{"formula": "K3Pa2NpN6", "sg": "C2/m", "xc": "r²SCAN", "electron occupation of the 6d subshell per neptunium atom": 1.8, "occupied Np 6d band centre relative to the VBM [eV]": -3.02, "electron occupation of the 5f subshell per neptunium atom": 3.7, "occupied Np 5f band centre relative to the VBM [eV]": -1.15, "electron occupation of the 2p subshell per nitrogen atom": 3.9, "occupied N 2p band centre relative to the VBM [eV]": -2.38}
{"formula": "Rb2HgSnTe4", "sg": "I-42m", "xc": "r2SCAN+rVV10", "electron occupation of the 5p subshell per tin atom": 2.3, "electron occupation of the 5s subshell per tellurium atom": 1.8, "occupied Te 5s band centre relative to the VBM [eV]": -10.26, "electron occupation of the 5p subshell per tellurium atom": 4.7, "occupied Te 5p band centre relative to the VBM [eV]": -1.48}
{"formula": "HfCoPdZn", "sg": "F-43m", "xc": "r²SCAN", "electron occupation of the 5d subshell per hafnium atom": 3.3, "E_F-referenced center of mass of the occupied Hf 5d partial DOS [eV]": -2.68, "electron occupation of the 3d subshell per cobalt atom": 7.8, "E_F-referenced center of mass of the occupied Co 3d partial DOS [eV]": -2.12, "electron occupation of the 4d subshell per palladium atom": 9.2, "E_F-referenced center of mass of the occupied Pd 4d partial DOS [eV]": -4.03}
{"formula": "TiFe14Ge", "sg": "Cmmm", "xc": "r²SCAN", "electron occupation of the 3d subshell per titanium atom": 3.0, "E_F-referenced center of mass of the occupied Ti 3d partial DOS [eV]": -2.29, "electron occupation of the 3d subshell per iron atom": 6.8, "E_F-referenced center of mass of the occupied Fe 3d partial DOS [eV]": -2.40, "electron occupation of the 4s subshell per germanium atom": 1.5, "E_F-referenced center of mass of the occupied Ge 4s partial DOS [eV]": -9.98}